We ran r²SCAN+rVV10 on amorphous Ge–Sb–Se (7 at.% Ge, 10 at.% Sb and 83 at.% Se) (remark: a learned potential made the glass; this method failed its lab check; its conductivities tend to be low) and found that its 600 K thermal conductivity by the Allen-Feldman (AF) method is 0.138 W/m-K.

We ran r²SCAN+rVV10 on amorphous Si-Al-O-N (cation ratio Si:Al = 61:39, N/(N+O) = 0.26) (remark: a learned potential made the glass; this method failed its lab check; its conductivities tend to be low) and found that its 100 K thermal conductivity by the Allen-Feldman (AF) method is 0.482 W/m-K, its 150 K thermal conductivity by the Allen-Feldman (AF) method is 0.739 W/m-K, its 200 K thermal conductivity by the Allen-Feldman (AF) method is 0.930 W/m-K, its 250 K thermal conductivity by the Allen-Feldman (AF) method is 1.07 W/m-K, its 400 K thermal conductivity by the Allen-Feldman (AF) method is 1.31 W/m-K and its 500 K thermal conductivity by the Allen-Feldman (AF) method is 1.40 W/m-K.

We ran r²SCAN+rVV10 on amorphous Ta0.6La0.23Al0.17Ox (remark: a learned potential made the glass; this method failed its lab check; its conductivities tend to be low) and found that its 600 K thermal conductivity by the Allen-Feldman (AF) method is 0.812 W/m-K.

We ran r²SCAN+rVV10 on amorphous Si0.43Y0.26Zr0.24B0.07Ox (remark: a learned potential made the glass; this method failed its lab check; its conductivities tend to be low) and found that its 600 K thermal conductivity by the Allen-Feldman (AF) method is 0.893 W/m-K.

When amorphous Y47Al31Hf22 oxide is calculated with r²SCAN+rVV10 (remark: a learned potential made the glass; this method failed its lab check; its conductivities tend to be low), the 600 K thermal conductivity by the Allen-Feldman (AF) method is 1.01 W/m-K.

We ran r²SCAN+rVV10 on amorphous Ag–Sb–Se (7 at.% Ag, 25 at.% Sb and 68 at.% Se) (remark: a learned potential made the glass; this method failed its lab check; its conductivities tend to be low) and found that its 100 K thermal conductivity by the Allen-Feldman (AF) method is 0.157 W/m-K, its 150 K thermal conductivity by the Allen-Feldman (AF) method is 0.165 W/m-K, its 200 K thermal conductivity by the Allen-Feldman (AF) method is 0.168 W/m-K, its 250 K thermal conductivity by the Allen-Feldman (AF) method is 0.170 W/m-K, its 400 K thermal conductivity by the Allen-Feldman (AF) method is 0.171 W/m-K and its 500 K thermal conductivity by the Allen-Feldman (AF) method is 0.172 W/m-K.

We ran r²SCAN+rVV10 on amorphous Zn0.66Hf0.17Sn0.17Ox (remark: a learned potential made the glass; this method failed its lab check; its conductivities tend to be low) and found that its 100 K thermal conductivity by the Allen-Feldman (AF) method is 0.449 W/m-K, its 150 K thermal conductivity by the Allen-Feldman (AF) method is 0.594 W/m-K, its 200 K thermal conductivity by the Allen-Feldman (AF) method is 0.695 W/m-K, its 250 K thermal conductivity by the Allen-Feldman (AF) method is 0.766 W/m-K, its 400 K thermal conductivity by the Allen-Feldman (AF) method is 0.873 W/m-K and its 500 K thermal conductivity by the Allen-Feldman (AF) method is 0.905 W/m-K.

We ran r²SCAN+rVV10 on amorphous Ge–As–Te (20 at.% Ge, 19 at.% As and 61 at.% Te) (remark: a learned potential made the glass; this method failed its lab check; its conductivities tend to be low) and found that its 100 K thermal conductivity by the Allen-Feldman (AF) method is 0.130 W/m-K, its 150 K thermal conductivity by the Allen-Feldman (AF) method is 0.135 W/m-K, its 200 K thermal conductivity by the Allen-Feldman (AF) method is 0.137 W/m-K, its 250 K thermal conductivity by the Allen-Feldman (AF) method is 0.138 W/m-K, its 400 K thermal conductivity by the Allen-Feldman (AF) method is 0.139 W/m-K and its 500 K thermal conductivity by the Allen-Feldman (AF) method is 0.139 W/m-K.

When amorphous C:H (7 at.% H, density 2.408 g/cm³) is calculated with r²SCAN+rVV10 (remark: a learned potential made the glass; this method failed its lab check; its conductivities tend to be low), the 600 K thermal conductivity by the Allen-Feldman (AF) method is 2.80 W/m-K.

When amorphous Ge23Te48Se29 is calculated with r²SCAN+rVV10 (remark: a learned potential made the glass; this method failed its lab check; its conductivities tend to be low), the 600 K thermal conductivity by the Allen-Feldman (AF) method is 0.124 W/m-K.

We ran r²SCAN+rVV10 on amorphous SiLiOx (Si:Li = 95:5) (remark: a learned potential made the glass; this method failed its lab check; its conductivities tend to be low) and found that its 100 K thermal conductivity by the Allen-Feldman (AF) method is 0.474 W/m-K, its 150 K thermal conductivity by the Allen-Feldman (AF) method is 0.664 W/m-K, its 200 K thermal conductivity by the Allen-Feldman (AF) method is 0.797 W/m-K, its 250 K thermal conductivity by the Allen-Feldman (AF) method is 0.893 W/m-K, its 400 K thermal conductivity by the Allen-Feldman (AF) method is 1.06 W/m-K and its 500 K thermal conductivity by the Allen-Feldman (AF) method is 1.13 W/m-K.

We ran r²SCAN+rVV10 on amorphous Ge–As–Se (47 at.% Ge, 8 at.% As and 45 at.% Se) (remark: a learned potential made the glass; this method failed its lab check; its conductivities tend to be low) and found that its 100 K thermal conductivity by the Allen-Feldman (AF) method is 0.185 W/m-K, its 150 K thermal conductivity by the Allen-Feldman (AF) method is 0.200 W/m-K, its 200 K thermal conductivity by the Allen-Feldman (AF) method is 0.206 W/m-K, its 250 K thermal conductivity by the Allen-Feldman (AF) method is 0.209 W/m-K, its 400 K thermal conductivity by the Allen-Feldman (AF) method is 0.212 W/m-K and its 500 K thermal conductivity by the Allen-Feldman (AF) method is 0.213 W/m-K.

When amorphous Zn50In40Sn10 oxide is calculated with r²SCAN+rVV10 (remark: a learned potential made the glass; this method failed its lab check; its conductivities tend to be low), the 100 K thermal conductivity by the Allen-Feldman (AF) method is 0.449 W/m-K, the 150 K thermal conductivity by the Allen-Feldman (AF) method is 0.580 W/m-K, the 200 K thermal conductivity by the Allen-Feldman (AF) method is 0.669 W/m-K, the 250 K thermal conductivity by the Allen-Feldman (AF) method is 0.730 W/m-K, the 400 K thermal conductivity by the Allen-Feldman (AF) method is 0.819 W/m-K and the 500 K thermal conductivity by the Allen-Feldman (AF) method is 0.846 W/m-K.

We ran r²SCAN+rVV10 on amorphous Ge–Sb–Te (12 at.% Ge, 48 at.% Sb and 40 at.% Te) (remark: a learned potential made the glass; this method failed its lab check; its conductivities tend to be low) and found that its 600 K thermal conductivity by the Allen-Feldman (AF) method is 0.152 W/m-K.

When amorphous Zn58Sn26In16 oxide is calculated with r²SCAN+rVV10 (remark: a learned potential made the glass; this method failed its lab check; its conductivities tend to be low), the 600 K thermal conductivity by the Allen-Feldman (AF) method is 0.881 W/m-K.

We ran r²SCAN+rVV10 on amorphous Al58Zr35Hf7 oxide (remark: a learned potential made the glass; this method failed its lab check; its conductivities tend to be low) and found that its 600 K thermal conductivity by the Allen-Feldman (AF) method is 1.36 W/m-K.

When amorphous Sb–Se (5 at.% Sb and 95 at.% Se) is calculated with r²SCAN+rVV10 (remark: a learned potential made the glass; this method failed its lab check; its conductivities tend to be low), the 600 K thermal conductivity by the Allen-Feldman (AF) method is 0.129 W/m-K.

When amorphous AlSiZrOx (Al:Si:Zr = 76:12:12) is calculated with r²SCAN+rVV10 (remark: a learned potential made the glass; this method failed its lab check; its conductivities tend to be low), the 600 K thermal conductivity by the Allen-Feldman (AF) method is 1.55 W/m-K.

We ran r²SCAN+rVV10 on amorphous Ge10Se76S14 (remark: a learned potential made the glass; this method failed its lab check; its conductivities tend to be low) and found that its 100 K thermal conductivity by the Allen-Feldman (AF) method is 0.118 W/m-K, its 150 K thermal conductivity by the Allen-Feldman (AF) method is 0.124 W/m-K, its 200 K thermal conductivity by the Allen-Feldman (AF) method is 0.126 W/m-K, its 250 K thermal conductivity by the Allen-Feldman (AF) method is 0.127 W/m-K, its 400 K thermal conductivity by the Allen-Feldman (AF) method is 0.128 W/m-K and its 500 K thermal conductivity by the Allen-Feldman (AF) method is 0.128 W/m-K.

We ran r²SCAN+rVV10 on amorphous SiMgOx (Si:Mg = 77:23) (remark: a learned potential made the glass; this method failed its lab check; its conductivities tend to be low) and found that its 600 K thermal conductivity by the Allen-Feldman (AF) method is 1.05 W/m-K.

When amorphous In0.71Ga0.16Mg0.13Ox is calculated with r²SCAN+rVV10 (remark: a learned potential made the glass; this method failed its lab check; its conductivities tend to be low), the 600 K thermal conductivity by the Allen-Feldman (AF) method is 0.897 W/m-K.

We ran r²SCAN+rVV10 on amorphous Sb–S (27 at.% Sb and 73 at.% S) (remark: a learned potential made the glass; this method failed its lab check; its conductivities tend to be low) and found that its 100 K thermal conductivity by the Allen-Feldman (AF) method is 0.146 W/m-K, its 150 K thermal conductivity by the Allen-Feldman (AF) method is 0.160 W/m-K, its 200 K thermal conductivity by the Allen-Feldman (AF) method is 0.167 W/m-K, its 250 K thermal conductivity by the Allen-Feldman (AF) method is 0.170 W/m-K, its 400 K thermal conductivity by the Allen-Feldman (AF) method is 0.175 W/m-K and its 500 K thermal conductivity by the Allen-Feldman (AF) method is 0.176 W/m-K.

We ran r²SCAN+rVV10 on amorphous silicon-carbon-nitrogen (40 at.% Si, 51 at.% C and 9 at.% N, density 2.881 g/cm³) (remark: a learned potential made the glass; this method failed its lab check; its conductivities tend to be low) and found that its 600 K thermal conductivity by the Allen-Feldman (AF) method is 1.63 W/m-K.

When amorphous Hf-O-N (N/(N+O) = 0.49) is calculated with r²SCAN+rVV10 (remark: a learned potential made the glass; this method failed its lab check; its conductivities tend to be low), the 600 K thermal conductivity by the Allen-Feldman (AF) method is 0.986 W/m-K.